Within r2SCAN shifted to the HSE06 gap, Ba2ScNpO6 (space group C2/m) is found to have a static refractive index n(0) of 2.03, an electronic dielectric constant of 4.10, an index of refraction n for 589 nm light of 2.07, a long-wavelength Δn of 0.018, a birefringence (λ = 589 nm) of 0.023 and a constringence of 29.

Within r2SCAN shifted to the HSE06 gap, Li<sub>5</sub>ReO<sub>6</sub> (space group C2/m, no. 12) is found to have a static refractive index n(0) of 2.19, an electronic dielectric constant of 4.79, an index of refraction n for 589 nm light of 2.30, a long-wavelength Δn of 0.044, a birefringence (λ = 589 nm) of 0.056 and a constringence of 14.

K<sub>2</sub>PbGeBr<sub>6</sub> (space group R3, no. 146) was studied in r2SCAN+rVV10 shifted to the HSE06 gap, where its static refractive index n(0) equals 2.14, its electronic dielectric constant equals 4.57, its index of refraction n for 589 nm light equals 2.35, its long-wavelength Δn equals 0.021, its birefringence (λ = 589 nm) equals 0.036 and its direct optical absorption onset E<sub>onset</sub> at 1 μm⁻¹ equals 2.41 eV.

Within r2SCAN+U shifted to the HSE06 gap, GdCrO<sub>3</sub> (space group Pnma, no. 62) is found to have a static refractive index n(0) of 2.15, an electronic dielectric constant of 4.61, an index of refraction n for 589 nm light of 2.19, a long-wavelength Δn of 0.027, a birefringence (λ = 589 nm) of 0.030 and a constringence of 36.

Within r2SCAN shifted to the HSE06 gap, Na<sub>4</sub>PuO<sub>4</sub>(OH)<sub>3</sub>·2H<sub>2</sub>O (space group P-1, no. 2) is found to have a static refractive index n(0) of 1.69, an electronic dielectric constant of 2.85, an index of refraction n for 589 nm light of 1.73, a long-wavelength Δn of 0.172, a birefringence (λ = 589 nm) of 0.192 and a constringence of 22.

Within r2SCAN shifted to the HSE06 gap, TmY<sub>2</sub>N<sub>3</sub> (space group P-3m1, no. 164) is found to have a static refractive index n(0) of 2.88, an electronic dielectric constant of 8.31, an index of refraction n for 589 nm light of 3.07, a long-wavelength Δn of 0.002, a birefringence (λ = 589 nm) of 0.003 and a direct optical absorption onset E<sub>onset</sub> at 1 μm⁻¹ of 1.56 eV.

Within r2SCAN shifted to the HSE06 gap, Cu<sub>2</sub>HgSiS<sub>4</sub> (space group I-42m, no. 121) is found to have a static refractive index n(0) of 2.70, an electronic dielectric constant of 7.30, an index of refraction n for 589 nm light of 3.00, a long-wavelength Δn of 0.073, a birefringence (λ = 589 nm) of 0.224 and a direct optical absorption onset E<sub>onset</sub> at 1 μm⁻¹ of 1.59 eV.

Within r2SCAN shifted to the HSE06 gap, MgAl<sub>2</sub>SnO<sub>6</sub> (space group R3, no. 146) is found to have a static refractive index n(0) of 1.80, an electronic dielectric constant of 3.23, an index of refraction n for 589 nm light of 1.82, a long-wavelength Δn of 0.035, a birefringence (λ = 589 nm) of 0.037 and a constringence of 55.

Rb<sub>2</sub>Zn<sub>3</sub>GeP<sub>4</sub> (space group C222, no. 21) was studied in r2SCAN shifted to the HSE06 gap, where its static refractive index n(0) equals 2.79, its electronic dielectric constant equals 7.76, its index of refraction n for 589 nm light equals 3.04, its long-wavelength Δn equals 0.314, its birefringence (λ = 589 nm) equals 0.496 and its direct optical absorption onset E<sub>onset</sub> at 1 μm⁻¹ equals 1.56 eV.

Within r2SCAN+rVV10 shifted to the HSE06 gap, MgHg<sub>2</sub>S<sub>3</sub> (space group Imm2, no. 44) is found to have a static refractive index n(0) of 2.49, an electronic dielectric constant of 6.19, an index of refraction n for 589 nm light of 2.72, a long-wavelength Δn of 0.032, a birefringence (λ = 589 nm) of 0.038 and a direct optical absorption onset E<sub>onset</sub> at 1 μm⁻¹ of 1.60 eV.

PbInBr<sub>3</sub> (space group P2<sub>1</sub>/m, no. 11) was studied in r2SCAN shifted to the HSE06 gap+SOC, where its static refractive index n(0) equals 2.34, its electronic dielectric constant equals 5.46, its index of refraction n for 589 nm light equals 2.59, its long-wavelength Δn equals 0.098, its birefringence (λ = 589 nm) equals 0.137 and its direct optical absorption onset E<sub>onset</sub> at 1 μm⁻¹ equals 2.41 eV.

CsAg<sub>2</sub>GaF<sub>6</sub> (space group R-3, no. 148) was studied in r2SCAN shifted to the HSE06 gap, where its static refractive index n(0) equals 1.55, its electronic dielectric constant equals 2.41, its index of refraction n for 589 nm light equals 1.56, its long-wavelength Δn equals 0.010, its birefringence (λ = 589 nm) equals 0.011 and its constringence equals 62.

Within r2SCAN+U shifted to the HSE06 gap, ZnCo3F8 (space group C222) is found to have a static refractive index n(0) of 1.49, an electronic dielectric constant of 2.23, an index of refraction n for 589 nm light of 1.51, a long-wavelength Δn of 0.037, a birefringence (λ = 589 nm) of 0.038 and a constringence of 65.

Within r2SCAN+rVV10 shifted to the HSE06 gap, C<sub>12</sub>H<sub>10</sub>CuN<sub>6</sub>S<sub>2</sub> (space group C2/c, no. 15) is found to have a static refractive index n(0) of 1.96, an electronic dielectric constant of 3.83, an index of refraction n for 589 nm light of 2.08, a long-wavelength Δn of 0.406, a birefringence (λ = 589 nm) of 0.535 and a direct optical absorption onset E<sub>onset</sub> at 1 μm⁻¹ of 2.30 eV.

Within r2SCAN shifted to the HSE06 gap, Lu2Cu2O5 (space group Pna21) is found to have a static refractive index n(0) of 2.01, an electronic dielectric constant of 4.05, an index of refraction n for 589 nm light of 2.07, a long-wavelength Δn of 0.088, a birefringence (λ = 589 nm) of 0.107 and a constringence of 25.

Within r2SCAN shifted to the HSE06 gap, CdAu<sub>2</sub>O<sub>4</sub> (space group I4<sub>1</sub>/a, no. 88) is found to have a static refractive index n(0) of 2.51, an electronic dielectric constant of 6.31, an index of refraction n for 589 nm light of 2.64, a long-wavelength Δn of 0.183, a birefringence (λ = 589 nm) of 0.207 and a constringence of 15.

RbK2Br3 (space group Immm, no. 71) was studied in r2SCAN+rVV10 shifted to the HSE06 gap, where its static refractive index n(0) equals 1.61, its electronic dielectric constant equals 2.58, its index of refraction n for 589 nm light equals 1.63, its long-wavelength Δn equals 0.001, its birefringence (λ = 589 nm) equals 0.001 and its constringence equals 39.

Sr<sub>2</sub>MnMoO<sub>6</sub> (space group I4/m, no. 87) was studied in r2SCAN+U shifted to the HSE06 gap, where its static refractive index n(0) equals 2.30, its electronic dielectric constant equals 5.29, its index of refraction n for 589 nm light equals 2.61, its long-wavelength Δn equals 0.072, its birefringence (λ = 589 nm) equals 0.260 and its direct optical absorption onset E<sub>onset</sub> at 1 μm⁻¹ equals 2.08 eV.

Within r2SCAN+rVV10 shifted to the HSE06 gap, CsTlGa<sub>2</sub>Cl<sub>8</sub> (space group R-3, no. 148) is found to have a static refractive index n(0) of 1.73, an electronic dielectric constant of 3.00, an index of refraction n for 589 nm light of 1.76, a long-wavelength Δn of 0.004, a birefringence (λ = 589 nm) of 0.005 and a constringence of 37.

Sr2YCu2MnO7 (space group Ima2) was studied in r2SCAN+U shifted to the HSE06 gap, where its static refractive index n(0) equals 2.32, its electronic dielectric constant equals 5.37, its index of refraction n for 589 nm light equals 2.71, its long-wavelength Δn equals 0.329, its birefringence (λ = 589 nm) equals 0.628 and its direct optical absorption onset E<sub>onset</sub> at 1 μm⁻¹ equals 2.26 eV.

Within r2SCAN shifted to the HSE06 gap, LiAgPdF5 (space group C2/c) is found to have a static refractive index n(0) of 1.84, an electronic dielectric constant of 3.37, an index of refraction n for 589 nm light of 2.01, a long-wavelength Δn of 0.362, a birefringence (λ = 589 nm) of 0.637 and a direct optical absorption onset E<sub>onset</sub> at 1 μm⁻¹ of 2.70 eV.

Within r2SCAN shifted to the HSE06 gap, Zr<sub>2</sub>Pd<sub>2</sub>GaBi (space group I-42d, no. 122) is found to have a static refractive index n(0) of 4.47, an electronic dielectric constant of 20.0, an index of refraction n for 589 nm light of 5.33, a long-wavelength Δn of 0.023, a birefringence (λ = 589 nm) of 0.574 and a direct optical absorption onset E<sub>onset</sub> at 1 μm⁻¹ of 1.00 eV.

Within r2SCAN shifted to the HSE06 gap, CaGe(BO3)2 (space group C2/c) is found to have a static refractive index n(0) of 1.72, an electronic dielectric constant of 2.97, an index of refraction n for 589 nm light of 1.74, a long-wavelength Δn of 0.081, a birefringence (λ = 589 nm) of 0.084 and a constringence of 66.

K3Tb2BiTe6 (space group C2/m) was studied in r2SCAN+rVV10 shifted to the HSE06 gap, where its static refractive index n(0) equals 2.70, its electronic dielectric constant equals 7.29, its index of refraction n for 589 nm light equals 3.07, its long-wavelength Δn equals 0.226, its birefringence (λ = 589 nm) equals 0.387 and its constringence equals 5.0.